Calculated properties

r²SCAN+U gives ZnFe(PO4)2 (P21/m) (at 300 K) (remark: metallic, and in good metals electrons carry most of the heat; the lattice part leaves out scattering by electrons, so may be too high) an a-axis lattice thermal conductivity of a single 100 nm grain of 2.3 W/(m·K), a lattice thermal conductivity κ_L of an individual 100 nm crystallite along the b axis of 2.3 W/(m·K) and an intragranular κ_lat along the c axis (grain size 100 nm) of 2.0 W/(m·K).
r²SCAN+rVV10 predicts that C12H8CdCl2N2 (C2/c, monoclinic) has an average Bader volume per N atom of 13.9 Å^3, an average Bader volume per H atom of 6.8 Å^3, an average Bader volume per Cd atom of 16.0 Å^3, an average Bader volume per C atom of 9.8 Å^3 and an average Bader volume per Cl atom of 33.8 Å^3.